Calculated properties

With r2SCAN, we obtain for Ge₅OSe₄ (P3̄) a magnetic moment of 0.00 μB/formula unit. With r2SCAN, we obtain for CdV₂O₆ (C2/m) a magnetic moment of 0.00 μB/formula unit. With r2SCAN, we obtain for Ba₂TeCl₂ (P3̄m1) a magnetic moment of 0.00 μB/formula unit. Calculations on Ti₂Co₆C (Fm3̄m) with r2SCAN yield a magnetic moment of 2.02 μB/formula unit. With PBE, we obtain for W₆Mn₆B (Fd3̄m) (remark: another spin order may be lower) a magnetic moment of 2.40 μB/formula unit. With r2SCAN+U, we obtain for MnVO4 (Cm) a magnetic moment of 0.00 μB/formula unit. With TM, we obtain for SrMnSO₆ (P312) a magnetic moment of 3.00 μB/formula unit. Calculations on ZrNi₁₅Sn₄ (P4/mmm) with r2SCAN yield a magnetic moment of 0.00 μB/formula unit. With r2SCAN, we obtain for Sc₂Co₂Ni₁₅ (R3̄m) a magnetic moment of 11.14 μB/formula unit. With r2SCAN, we obtain for MnCoNiMg (F4̄3m) a magnetic moment of 4.71 μB/formula unit. Calculations on MnSnNP (P3m1) with PBEsol (remark: another spin order may be lower) yield a magnetic moment of 1.94 μB/formula unit. Calculations on AgCu2PSe4 (I-4) with r2SCAN yield a magnetic moment of 0.00 μB/formula unit. With r2SCAN+rVV10, we obtain for RhTi3Te5 (P63mc) a magnetic moment of 0.00 μB/formula unit. Calculations on TaGe₃₂Si₃₁ (P4̄3m) with r2SCAN (remark: the magnetic order is undecided) yield a magnetic moment of 1.00 μB/formula unit. Calculations on MnF3 (C2/c) with r2SCAN+U yield a magnetic moment of 4.0 μB/formula unit. Calculations on IrIn (Cmcm) with r2SCAN yield a magnetic moment of 0.00 μB/formula unit. With r2SCAN, we obtain for Cs₃SbH₂ (P1̄) a magnetic moment of 0.00 μB/formula unit. Calculations on FeNi₅Pt₈In₂ (Fmmm) with r2SCAN (remark: another spin order may be lower) yield a magnetic moment of 9.53 μB/formula unit. Calculations on LiZrSe₂ (P3̄m1) with r2SCAN+rVV10 yield a magnetic moment of 0.00 μB/formula unit. Calculations on BiCrF₆ (R3̄) with PBEsol+SOC yield a magnetic moment of 3.00 μB/formula unit. With r2SCAN, we obtain for Zn₃Se₃·8H₂O (P2₁) a magnetic moment of 0.00 μB/formula unit. With r2SCANh, we obtain for BeIn2S4 (Pnma) a magnetic moment of 0.00 μB/formula unit. Calculations on Mg2InN (Pmmn) with HSE06 yield a magnetic moment of 0.00 μB/formula unit. Calculations on NiPtS₂ (Pmc2₁) with r2SCAN+rVV10 yield a magnetic moment of 0.00 μB/formula unit.